Simulation summary

1. rhombohedral NiPdO2 (R-3m): GGA-PBE ρ 7.47 g/cm^3, energy above the convex hull of competing phases -25 meV atom⁻¹, cohesive energy 4.35 eV per atom, total DOS at the Fermi energy 0.43 per eV per atom
2. pyrochlore Cd2Ta2O7: r²SCAN+rVV10 ρ 8.35 g/cm^3, energy above the convex hull of competing phases -22 meV atom⁻¹, cohesive energy 6.11 eV per atom
3. Pt2NiGe (Fmmm): r2SCAN meta-GGA ρ 15.60 g/cm^3, energy above the convex hull of competing phases 16 meV atom⁻¹, cohesive energy 5.29 eV per atom, total DOS at the Fermi energy 0.25 per eV per atom
4. monoclinic YFe2O4 (P21/m): r²SCAN+U ρ 4.97 g/cm^3
5. hexagonal Ta4VN5 (P-6m2): r2SCAN meta-GGA ρ 13.53 g/cm^3, energy above the convex hull of competing phases 51 meV atom⁻¹, cohesive energy 7.35 eV per atom, total DOS at the Fermi energy 0.05 per eV per atom
6. tetragonal K2ZnTe2 (I4/mmm): r2SCAN meta-GGA ρ 2.99 g/cm^3, energy above the convex hull of competing phases 137 meV atom⁻¹, cohesive energy 2.46 eV per atom
7. Rh8Hg3Zn2Sn3 (Pm-3m): r2SCAN meta-GGA ρ 12.50 g/cm^3, cohesive energy 3.88 eV per atom, total DOS at the Fermi energy 0.21 per eV per atom
8. monoclinic V5Te4 (C2/m), treated as non-magnetic: r2SCAN meta-GGA ρ 6.78 g/cm^3, cohesive energy 4.00 eV per atom, total DOS at the Fermi energy 0.966 per eV per atom
9. orthorhombic Ge9N8Se2S4 (Pma2): r2SCAN meta-GGA ρ 4.30 g/cm^3, energy above the convex hull of competing phases 44 meV atom⁻¹, cohesive energy 4.12 eV per atom
10. orthorhombic Ba2SiO4 (Cmc21): GGA-PBE ρ 4.90 g/cm^3, energy above the convex hull of competing phases 72 meV atom⁻¹, cohesive energy 5.88 eV per atom [measured: Ba2SiO4 (Pnma): density = 5.48 g/cm³ (Eu2+-activated phosphor)]
11. orthorhombic Sc2SnSe4 (Pnma): r²SCAN+rVV10 ρ 5.14 g/cm^3, energy above the convex hull of competing phases 33 meV atom⁻¹, cohesive energy 4.76 eV per atom
12. cubic WV2 (Fd-3m): GGA-PBEsol ρ 11.45 g/cm^3, average distance from each atom to its closest neighbor 2.588 Å, length of lattice vector a 6.922 Å, average distance from the W site to its 16 nearest neighbors 2.901 Å
13. tetragonal BaTe2 (I4/mcm): r²SCAN+rVV10 ρ 5.63 g/cm^3, energy above the convex hull of competing phases -5 meV atom⁻¹, cohesive energy 3.84 eV per atom
14. rhombohedral CePrAl2O6 (R32): GGA-PBE ρ 6.50 g/cm^3, energy above the convex hull of competing phases 1 meV atom⁻¹
15. trigonal CsCr3O8 (P-3m1): r2SCAN meta-GGA ρ 3.39 g/cm^3, energy above the convex hull of competing phases 9 meV atom⁻¹, cohesive energy 4.89 eV per atom
16. orthorhombic PdGe2 (Pnnm): GGA-PBEsol ρ 8.07 g/cm^3, total DOS at the Fermi energy 0.35 per eV per atom
17. hexagonal Th3U2Sb4 (P63/mcm): r²SCAN+rVV10 ρ 10.86 g/cm^3, energy above the convex hull of competing phases 67 meV atom⁻¹, cohesive energy 5.50 eV per atom
18. L12 UIn3: r2SCAN meta-GGA ρ 9.74 g/cm^3, energy above the convex hull of competing phases -129 meV atom⁻¹, cohesive energy 3.47 eV per atom, total DOS at the Fermi energy 0.46 per eV per atom
19. orthorhombic CsAgCl2: GGA-PBEsol ρ 4.53 g/cm^3
20. monoclinic KBaMnO3 (P21/m): r²SCAN+U ρ 4.29 g/cm^3
21. hexagonal Nb5P3N (P63/mcm): r2SCAN meta-GGA ρ 7.48 g/cm^3, energy above the convex hull of competing phases 167 meV atom⁻¹, cohesive energy 6.17 eV per atom, total DOS at the Fermi energy 0.45 per eV per atom
22. orthorhombic Cs2Te (Pnma): r2SCAN meta-GGA ρ 4.09 g/cm^3, energy above the convex hull of competing phases -166 meV atom⁻¹, cohesive energy 2.45 eV per atom [measured: density = 4.3 g/cm³ (pycnometric)]
23. PbFeO(BO3) (Pnma): r2SCAN meta-GGA ρ 6.08 g/cm^3, energy above the convex hull of competing phases 141 meV atom⁻¹, cohesive energy 5.36 eV per atom
24. L12 YAl3 (Pm-3m): r2SCAN meta-GGA ρ 3.69 g/cm^3, energy above the convex hull of competing phases 29 meV atom⁻¹, cohesive energy 4.16 eV per atom, total DOS at the Fermi energy 0.27 per eV per atom [measured: YAl3 (phase not stated): density = 3.613 g/cm³ (X-ray density)]